Simulation summary

Formula	Symmetry	System	Method	Electronic heat capacity coefficient γ [mJ/(mol K²)]
MAX-phase Mo2GaC	-	-	PBEsol+DMFT	5.832
Ag3CuBr8	R-3m	at 1 GPa	PBEsol+DMFT	12.80